Crystal; Symmetry; Case; Functional; Remark; Result
monoclinic CoCu2IrPt2; #12; m/n superlattice, m = 1, n = 1; MACE-MPA-0 (machine-learned potential); -; "Hill shear modulus 86.37 GPa; aggregate Young's modulus Y (VRH) 229.0 GPa; highest zone-center phonon frequency of the computed cell 224.9 cm⁻¹; Poisson's ratio (Voigt–Reuss–Hill average) 0.326; longitudinal sound speed in the polycrystalline material 4.637 km s⁻¹; transverse acoustic velocity v_T in polycrystalline form 2.359 km s⁻¹"
non-crystalline BiNbOx (Bi:Nb = 58:42); -; -; r2SCAN+rVV10; "a learned potential made the glass; this method failed its lab check; its conductivities tend to be low"; "κ_AF at room temperature 0.574 W/(m K); thermal diffusivity (300 K) 0.275 mm²/s"
rhombohedral STeZn2; #160; -; BEEF-vdW; -; theoretical direct band gap 0.257 eV
monoclinic AgCl5LaTl; #15; -; r2SCAN+rVV10; -; "theoretical direct band gap 3.86 eV; theoretical band gap in the presence of spin-orbit coupling 3.56 eV"
orthorhombic ClO8PPr4; #31; -; r2SCAN+rVV10; -; E_form -3.45 eV/atom
tetragonal In4Pd5Zn; #123; -; r²SCAN; -; resistivity–mean free path product along the worst axis 12.7 ×10⁻¹⁶ Ω m²
tetragonal germanium dioxide; -; N_O-Si_Ge pair; HSE; "N_O–Si_Ge(+5) may not be converged; shallow levels aren't counted"; maximum stable charge 5 e
InP(110) covered by GeS(001); -; -; r2SCAN+rVV10; -; "work of separation 0.464 J m-2; shortest nearest-neighbour distance across the interface 2.38 angstrom; potential step due to the interface dipole -0.171 eV"